Simulation summary

Crystal, Space group, Functional, Bulk modulus [GPa]
Na13Nb4O17 (sodium niobium oxide), "P-1, triclinic", DFT (r2SCAN), 73
intermetallic Pm2RuGa3, "P63/mmc, hexagonal", DFT (r2SCAN), 99
CuRhTe4 (copper rhodium telluride), "P2/m, monoclinic", DFT (r2SCAN), 36
Sn2Cu2Ir3Hf3Sc2Sb3, "R3m, rhombohedral", DFT (r2SCAN), 133
LiNiO2 (lithium nickel oxide), "I41/a, tetragonal", r2SCAN+U, 139
CdZn6O7 (cadmium zinc oxide), "R3m, rhombohedral", PET-OMAD-S (machine-learned potential), 135
berdesinskiite (V2TiO5), -, r2SCAN+U, 210
In5GaAl2O12 (indium gallium aluminum oxide), "P1, triclinic", MACE-MPA-0 (machine-learned potential), 158
intermetallic Nb14MoPt, "P4/mmm, tetragonal", DFT (r2SCAN), 191
ScGe (scandium germanide), "I41/amd, tetragonal", DFT (r2SCAN), 96
intermetallic Mg4Pd3Zn, "R-3m, rhombohedral", DFT (r2SCAN), 91
FePO4·2H2O, "P21/c, monoclinic", r2SCAN+U, 67